Computed values

According to r2SCAN, orthorhombic Cu$_5$Ni$_5$Y$_2$ [Pmmm] has a N(E$_F$) of 0.36 per eV per atom.
According to r2SCAN, cubic Hf$_4$CN$_3$ [Pm-3m] has a N(E$_F$) of 0.26 per eV per atom.
At the r2SCAN level, cubic InHfRh$_2$ [Fm-3m] shows a N(E$_F$) of 0.67 per eV per atom.
According to r²SCAN+rVV10, monoclinic TaTe$_2$ [C2/m] has a N(E$_F$) of 0.019 per eV per atom.
According to r2SCAN, Mg2Zr [I4/mmm] has a N(E$_F$) of 0.35 per eV per atom.
At the r2SCAN level, tetragonal In$_3$Pd$_4$Mn [P4/mmm] shows a N(E$_F$) of 0.38 per eV per atom.
According to r2SCAN, rhombohedral UCs$_2$Te$_3$O$_{12}$ [R-3m] has a N(E$_F$) of 0.087 per eV per atom.